{"formula": "Ca3Ni4B4N3", "sg": "I4/mmm, #139", "xc": "r2SCAN", "second-largest principal plasma energy ħω_p as a fraction of the largest": 1, "flat-surface absorptance averaged over the solar spectrum [%]": 52, "visible light transmittance of a film 10 nm thick [%]": 34, "−ε1/ε2 at 633 nm": 0.00, "reflectance at 633 nm [%]": 48, "reflectivity difference ΔR between polarisations at λ = 633 nm [points]": 6}
{"formula": "TmPd2Sn", "sg": "Fm-3m, #225", "xc": "r2SCAN", "second-largest principal plasma energy ħω_p as a fraction of the largest": 1, "flat-surface absorptance averaged over the solar spectrum [%]": 43, "visible light transmittance of a film 10 nm thick [%]": 36, "−ε1/ε2 at 633 nm": 0.48, "reflectance at 633 nm [%]": 60, "reflectivity difference ΔR between polarisations at λ = 633 nm [points]": 0}
{"formula": "Fe9Co7", "sg": "Pm-3m, #221", "xc": "r2SCAN", "second-largest principal plasma energy ħω_p as a fraction of the largest": 1, "flat-surface absorptance averaged over the solar spectrum [%]": 38, "visible light transmittance of a film 10 nm thick [%]": 24, "−ε1/ε2 at 633 nm": 0.04, "reflectance at 633 nm [%]": 54, "reflectivity difference ΔR between polarisations at λ = 633 nm [points]": 0}
{"formula": "In4BiTe2", "sg": "I41/amd", "xc": "r²SCAN+rVV10", "second-largest principal plasma energy ħω_p as a fraction of the largest": 1, "flat-surface absorptance averaged over the solar spectrum [%]": 41, "visible light transmittance of a film 200 nm thick [%]": 0.00, "−ε1/ε2 at 555 nm": 0.11, "reflectance at 555 nm [%]": 57, "reflectivity difference ΔR between polarisations at λ = 555 nm [points]": 5}
{"formula": "Ca2Y6SbSe7", "sg": "Fm-3m, #225", "xc": "r2SCAN", "second-largest principal plasma energy ħω_p as a fraction of the largest": 1, "flat-surface absorptance averaged over the solar spectrum [%]": 51, "visible light transmittance of a film 200 nm thick [%]": 5, "−ε1/ε2 at 555 nm": 0.00, "reflectance at 555 nm [%]": 9, "reflectivity difference ΔR between polarisations at λ = 555 nm [points]": 0}
{"formula": "Pd2PtAl6", "sg": "P4/mmm", "xc": "r2SCAN", "second-largest principal plasma energy ħω_p as a fraction of the largest": 1, "flat-surface absorptance averaged over the solar spectrum [%]": 25, "visible light transmittance of a film 10 nm thick [%]": 53, "−ε1/ε2 at 532 nm": 1.30, "reflectance at 532 nm [%]": 65, "reflectivity difference ΔR between polarisations at λ = 532 nm [points]": 7}
{"formula": "La3Ag11", "sg": "Immm, #71", "xc": "r²SCAN+rVV10", "second-largest principal plasma energy ħω_p as a fraction of the largest": 0.69, "flat-surface absorptance averaged over the solar spectrum [%]": 34, "visible light transmittance of a film 10 nm thick [%]": 36, "−ε1/ε2 at 1064 nm": 0.58, "reflectance at 1064 nm [%]": 72, "reflectivity difference ΔR between polarisations at λ = 1064 nm [points]": 7}
{"formula": "LiCaNi2P2", "sg": "P-3m1, #164", "xc": "r²SCAN+rVV10", "second-largest principal plasma energy ħω_p as a fraction of the largest": 1, "flat-surface absorptance averaged over the solar spectrum [%]": 44, "visible light transmittance of a film 10 nm thick [%]": 53, "−ε1/ε2 at 633 nm": 0.25, "reflectance at 633 nm [%]": 42, "reflectivity difference ΔR between polarisations at λ = 633 nm [points]": 22}